First-principles data

Task: estimate the r2SCAN meta-GGA result for tetragonal NiAuAl4 (I41/amd).
Answer: volume per atom 16.5 Å³ per atom